Computed values

Pd₄Te [#43]
functional: r²SCAN
G-modulus: 21 GPa
modulus of elasticity in tension: 59 GPa

MgZnSi2P4 [I-4]
functional: r²SCAN
G-modulus: 46.7 GPa
modulus of elasticity in tension: 119 GPa
Poisson's ratio ν: 0.27
crystallographic density Dx: 2.81 g/cc
bulk modulus: 85.8 GPa
universal anisotropy index A^U: 0.61

Nb₂VPt [#131]
functional: r²SCAN
G-modulus: 98.7 GPa
modulus of elasticity in tension: 254 GPa
Poisson's ratio ν: 0.29
crystallographic density Dx: 10.9 g/cc
bulk modulus: 201 GPa
universal anisotropy index A^U: 0.43

Pd₄CuZn₅ [#123]
functional: r²SCAN
G-modulus: 51.1 GPa
modulus of elasticity in tension: 138 GPa
Poisson's ratio ν: 0.35
crystallographic density Dx: 9.94 g/cc
bulk modulus: 155 GPa
universal anisotropy index A^U: 2.7

VO₂F (vanadium dioxyfluoride) [#9]
functional: r²SCAN+U
G-modulus: 43 GPa
modulus of elasticity in tension: 88 GPa

La₄GaTe₂Se [#10]
functional: r²SCAN+rVV10
G-modulus: 30.6 GPa
modulus of elasticity in tension: 78.3 GPa
Poisson's ratio ν: 0.28
crystallographic density Dx: 6.26 g/cc
bulk modulus: 58.7 GPa
universal anisotropy index A^U: 2.3

LaAuIn₆ [#123]
functional: r²SCAN
G-modulus: 13.3 GPa
modulus of elasticity in tension: 37.3 GPa
Poisson's ratio ν: 0.40
crystallographic density Dx: 8.12 g/cc
bulk modulus: 61.0 GPa
universal anisotropy index A^U: 4.7

HfNiZn [#189]
functional: r²SCAN
G-modulus: 50.7 GPa
modulus of elasticity in tension: 137 GPa
Poisson's ratio ν: 0.35
crystallographic density Dx: 11.2 g/cc
bulk modulus: 154 GPa
universal anisotropy index A^U: 1.7